Calculated properties

[r²SCAN+U+rVV10] RhBr3 (space group Pnma): net moment per formula unit = 0.00 μB
[DFT (r2SCAN)] Gd2Ni2Sn (space group Immm): net moment per formula unit = 14.58 μB
[DFT-PBEsol] SrPd2Sn (space group R-3m): total spin moment = 0.00 μB/formula unit
[hybrid DFT (HSE06)] boron monoarsenide (space group P-6m2): total spin moment = 0.00 μB per formula unit
[DFT (r2SCAN)] Ba2Cu2RhF12 (space group P-1): net moment = 0.00 μB/formula unit
[DFT (r2SCAN)] PtPb (space group P63/mmc): total spin moment per formula unit = 0.00 μB
[r²SCAN+rVV10] PbGe5O12 (space group P-31m): magnetic moment = 0.00 μB per formula unit
[DFT (r2SCAN)] Sr5Zn2Ga (space group I4/mcm): magnetic moment per formula unit = 0.34 μB
[r²SCAN+rVV10] RbNa2As (space group Pmmn): M_tot per f.u. = 0.00 μB
[DFT (r2SCAN)] Ba(BH4)2 (space group R-3): net magnetic moment = 0.00 μB per formula unit
[DFT (r2SCAN)] LiCo5 (space group C2/m): magnetic moment = 9.22 μB per formula unit
[DFT (r2SCAN)] Sr3YInO6 (space group R-3c): total spin moment = 0.00 μB/formula unit
[r²SCAN+U] Ca3Mn2O7 (space group Cmc21): magnetic moment = 0.00 μB/formula unit
[DFT (r2SCAN)] iron cobaltite (space group Imma): magnetic moment = 2.00 μB per formula unit
[DFT (r2SCAN)] Cd4BeTe5 (space group R3m): magnetic moment = 0.00 μB/formula unit
[r²SCAN+U] NbVO4 (space group I41md): total spin moment per formula unit = 2.00 μB
[PBE+D3] CdCl2-type nickel dichloride (remark: D3 may have made this false; in its own antiferromagnetic order): total magnetic moment per formula unit = 0.00 μB
[r²SCAN+rVV10] OsTcCl6 (space group P-31m): total spin moment per formula unit = 0.00 μB
[DFT-PBE] TiFeRh2 (space group Fm-3m): total magnetic moment = 3.89 μB per formula unit
[DFT-PBEsol] PrNi2Si3 (space group P6/mmm) (remark: another spin order may be lower): magnetic moment = 2.13 μB/formula unit
[DFT (r2SCAN)] Cu5Si3 (space group Pbam): magnetic moment = 0.00 μB/formula unit
[DFT (r2SCAN)] HfGe (space group Immm): total spin moment = 0.00 μB per formula unit
[DFT-PBE] BaF2 (space group P6222): M_tot per f.u. = 0.00 μB
[DFT (r2SCAN)] KMgNiF7 (space group C2/m): magnetic moment = 0.00 μB per formula unit